First-principles data

Calculations on rhombohedral AsLa2Te [#166] with HSE06 yield a conventional cell volume (hexagonal axes, Z = 3) of 378.4 Å³.
Calculations on orthorhombic Si2TiV [#47] with PBE yield a conventional cell volume (4 atoms) of 55.24 Å³.
With PBEsol, we obtain for PdCuSnSb [P3m1] a conventional cell volume of 76.95 Å³ and a number of formula units Z of 1.
With r²SCAN, we obtain for LiSr3MgAs3 [Pm] a conventional cell volume of 218.4 Å³, a number of formula units Z of 1 and a volume per atom of 27.30 Å³.
Calculations on cubic GeIr [#198] with PBEsol yield a conventional cell volume of 115.1 Å³, a number of atoms in the cell of 8 and a volume per atom of 14.39 Å³.
With r2SCANh, we obtain for orthorhombic CdMg2S3 [#43] a conventional cell volume (96 atoms) of 2253 Å³.
With r²SCAN, we obtain for tetragonal C2NbTa [#123] a conventional cell volume of 44.78 Å³, a number of formula units Z of 1 and a volume per atom of 11.19 Å³.
Calculations on tetragonal Al4LaY5 [#123] with r²SCAN yield a conventional cell volume of 259.2 Å³, a number of atoms in the cell of 10 and a volume per atom of 25.92 Å³.
Calculations on orthorhombic Ca2GaPt2 [#71] with HISS+SOC yield a conventional cell volume (10 atoms) of 212.5 Å³.
With r2SCAN+rVV10, we obtain for cubic Ag3HfRbSe4 [#215] a conventional cell volume of 275.9 Å³ and a number of atoms in the cell of 9.
Calculations on monoclinic IrTi8W2 [#12] with PBEsol yield a conventional cell volume (22 atoms) of 345.8 Å³.
Calculations on tetragonal CsH2K4RbTe2 [#139] with LDA yield a conventional cell volume of 599.4 Å³ and a number of formula units Z of 2.
With r2SCAN+D3(BJ), we obtain for tetragonal F2O [#141] (remark: doubtful: two programs disagree under rVV10) a conventional cell volume of 395.5 Å³, a number of atoms in the cell of 24 and a volume per atom of 16.48 Å³.
With PBEsol, we obtain for rhombohedral NNb3 [#167] a conventional cell volume (hexagonal axes, Z = 6) of 349.4 Å³.
With r²SCAN, we obtain for trigonal KO4ScSi [#159] a conventional cell volume of 233.1 Å³ and a number of formula units Z of 2.
With PBE+U, we obtain for orthorhombic Li4Mn3O12V3 [#22] a conventional cell volume (88 atoms) of 906.4 Å³ and a volume per atom of 10.30 Å³.
With r²SCAN, we obtain for tetragonal CrSnW [#139] a conventional cell volume of 208.7 Å³ and a number of formula units Z of 4.
Calculations on monoclinic Na2O7Ti3 [#11] with HSE06 yield a conventional cell volume (24 atoms) of 289.4 Å³ and a volume per atom of 12.06 Å³.
With PET-OMAD-S (machine-learned potential), we obtain for orthorhombic BeCu2S4Si [#39] a conventional cell volume of 520.7 Å³, a number of formula units Z of 4 and a volume per atom of 16.27 Å³.
With HSE06, we obtain for 3C-SiC [F-43m] a conventional cell volume (8 atoms) of 82.24 Å³.
Calculations on TiSnS4 [P3m1] with PBE+D3(BJ) yield a conventional cell volume of 123.6 Å³ and a number of formula units Z of 1.
With r2SCAN+U+rVV10, we obtain for orthorhombic Bi2Co2O5 [#29] a conventional cell volume of 1069 Å³, a number of atoms in the cell of 72 and a volume per atom of 14.85 Å³.
Calculations on trigonal Al2Mg2Te5 [#164] with rev-vdW-DF2 yield a conventional cell volume of 270.8 Å³ and a number of atoms in the cell of 9.
With PBEsol, we obtain for W2NiPt [Cmcm] a conventional cell volume of 225.8 Å³ and a number of atoms in the cell of 16.